| Compound | Space group | Functional | Result |
|---|---|---|---|
| RuCaBN | P4/nmm | r²SCAN | mean Bader charge (Ca) 1.50 e; mean Bader charge (Ru) -0.19 e; mean Bader charge (B) 0.80 e; mean Bader charge (N) -2.11 e |
| Al₄RuLa | Pmma | r²SCAN | mean Bader charge (La) 1.30 e; mean Bader charge (Ru) -4.63 e; mean Bader charge (Al) 0.83 e |